{"compound": "CaRhSiN", "space_group": "P4/nmm", "method": "GGA-PBEsol", "unit-cell volume [Å³]": 123.3, "number of atoms in the cell": 8}
{"compound": "B1 columbium carbide", "method": "SevenNet-l3i5 (machine-learned potential)", "unit-cell volume [Å³]": 91.46, "number of formula units Z": 4, "volume per atom [Å³]": 11.43}
{"compound": "HfZr2N3", "space_group": "Cmcm", "method": "GGA-PBEsol", "unit-cell volume (24 atoms) [Å³]": 279.6}
{"compound": "Rb2Ca(CO3)2", "space_group": "R-3m", "method": "r²SCAN", "unit-cell volume (hexagonal axes) [Å³]": 483.4, "number of atoms in the cell": 33}
{"compound": "GeRuSi", "space_group": "Pnma", "method": "GGA-PBEsol", "unit-cell volume (Z = 4) [Å³]": 174.4}
{"compound": "Al5Sn", "space_group": "Cmmm", "method": "GGA-PBEsol", "unit-cell volume (12 atoms) [Å³]": 216.5}
{"compound": "Na3Mn4P4", "space_group": "P4mm", "method": "r²SCAN", "unit-cell volume [Å³]": 217.7, "number of atoms in the cell": 11}
{"compound": "silicon(IV) selenide (SiSe2)", "space_group": "P6322", "method": "r2SCAN+D3(BJ)-ATM", "unit-cell volume (Z = 4) [Å³]": 402.0, "volume per atom [Å³]": 33.50}